DFT results

* β-Ga2O3 (C2/m), Ca on Ga's site next to interstitial H: HSE06 hybrid DFT complex binding energy (Fermi level at the host's own trapped hole's level, positive if bound) 0.31 eV, complex binding energy (EF = Ev + Eg/2, positive if bound) 0.81 eV, complex binding energy (n-type limit, EF = Ec, positive if bound) 0.81 eV, complex binding energy (neutral defects, positive if bound) 4.23 eV
* LaTiF6 (Immm): r2SCAN+U modulus of the titanium nuclear quadrupole coupling e²Qq/h 54.8 MHz, highest Ti NQR frequency 11.7 MHz
* half-Heusler YNiBi, temperature: 300: r2SCAN meta-GGA κL along c at 300 K (r2SCAN-BTE) 7.40 W/m-K
* intermetallic La2MgCo2 (Immm): r2SCAN meta-GGA Vzz(La) 6.60 ×10²¹ V/m², EFG asymmetry (La) 0.51, modulus of the lanthanum nuclear quadrupole coupling e²Qq/h 32.9 MHz, highest La NQR frequency 6.85 MHz, Vzz(Mg) 1.91 ×10²¹ V/m², EFG asymmetry (Mg) 0.51
* RbAs4O6F (P6/mmm): r2SCAN+rVV10 ab-plane hole mass 4.7 m0, c-axis hole effective mass 2.4 m0
* indium gallium aluminum arsenide (In3Ga3AlAs7) (R3m): HISS calculated band gap 1.0 eV
* AuAsO4 (C2/c), native As interstitial, in equilibrium with the host's decomposition products: r2SCAN with HSE06 band edges (remark: further charges may be stable) defect formation energy ΔHD,q (q = +3, EF = EV) 0.48 eV
* Ba5V3O12F (P63/m), Mo on V's site: HSE06 hybrid DFT (+/0) charge transition level above the VBM 4.29 eV, (+/0) charge transition level below the CBM 1.40 eV, (0/−) charge transition level above the VBM 5.35 eV, (0/−) charge transition level below the CBM 0.33 eV
* strontium gallium aluminum telluride (SrGaAlTe4) (P4/nbm), absolute temperature 600 K: r2SCAN+rVV10 cutoff frequency for 50% of the phonon heat transport 32 cm-1, cutoff frequency for 90% of the phonon heat transport 80 cm-1
* TlCu2InCl6 (R-3): r2SCAN meta-GGA calculated band gap 1.6 eV
* melilite-type Eu2Be2SiO7: r2SCAN shifted to the HSE06 gap long-wavelength limit of the optical refractive index n∞ 1.85, clamped-ion dielectric permittivity ε(∞) 3.43, optical constant n at 589 nm 1.90, long-wavelength birefringence 0.095, birefringence at 589 nm 0.127, Abbe no. 18
* IrPS (P213), at 300 K: r2SCAN meta-GGA heat-carrier mean free path (median) 270 nm, median group velocity of heat-carrying phonons 3.4 km/s, κ-weighted median phonon relaxation time 69 ps
* Cs2LiVO4 (Cmc21), holes: r2SCAN + SOC (remark: The holes are so heavy that they may hop rather than move in bands, which the calculation assumes) peak thermoelectric power factor per relaxation time at 300 K 11 ×10¹⁰ W/(m K² s), peak thermoelectric power factor per relaxation time at 600 K 11 ×10¹⁰ W/(m K² s), peak thermoelectric power factor per relaxation time at 900 K 10 ×10¹⁰ W/(m K² s)
* intermetallic Ca2Au6Al3 (R-3c): r2SCAN meta-GGA spectral reflectance R(λ) at 450 nm 53 %, spectral reflectance R(λ) at 550 nm 60 %, spectral reflectance R(λ) at 633 nm 64 %, spectral reflectance R(λ) at 650 nm 65 %
* (101) intermetallic Co2Fe surface (I4/mcm), slab thickness = 8.6 Å: MEAM (force field) surface energy per unit area 1.0 J m⁻²
* intermetallic NbTaCu2Al4 (C2): r2SCAN+SOC calculated band gap 0.0 eV